Computed values

When Ba2CuAu6Ga (R-3m) is calculated with r2SCAN meta-GGA, the field gradient Vzz (Ba) is -2.13 ×10²¹ V/m², the field gradient's asymmetry (Ba) is 0.00, the quadrupole coupling size (Ba) is 12.2 MHz, the highest NQR line (Ba) is 6.08 MHz, the field gradient Vzz (Cu) is -3.47 ×10²¹ V/m² and the field gradient's asymmetry (Cu) is 0.00. We ran r²SCAN+rVV10 on amorphous Al65Si19La16 oxide (remark: a learned potential made the glass) and found that its density is 3.72 g/cm³. When MnCu2Al3 (P4/mmm, #123) is calculated with r2SCAN meta-GGA, the mean Bader charge (Mn) is -0.60 e, the mean Bader charge (Cu) is -1.43 e and the mean Bader charge (Al) is 1.15 e. When Y3Co2Ga3 (Cmcm, #63) is calculated with r2SCAN meta-GGA, the energy of formation is -0.51 eV per atom.